Computed values

Q: What does r2SCAN+U, scaled to measurement give for ilmenite-type magnesium metastannate [R-3]?
A: The r2SCAN+U-derived photon energy of Mn(II) emission is 1.91 eV.

Task: estimate the r2SCAN+U, scaled to measurement result for ordered Mg0.25Zn0.75S [P-43m].
Answer: r2SCAN+U-derived photon energy of Mn(II) emission 2.20 eV